rSCAN run on In2Al4As5Sb in P3m1 finished: volume of the unit cell = 308.7 Å³, number of atoms in the cell = 12